Simulation summary

monoclinic Ca3Sc2HfAs6 (C2/m), (010) facet, 11.8 Å thin film
functional: DFT (PBEsol)
calculated Eg (direct): 0.333 eV

rhombohedral Li4TaNb3O12 (R3), W atom occupying a Nb lattice site, at (0, 0, 0.11), Wyckoff 3a
functional: r2SCAN with HSE06 band edges
remark: further charges may be stable
(+/0) charge transition level above the VBM: 4.25 eV
(+/0) charge transition level below the CBM: 0.79 eV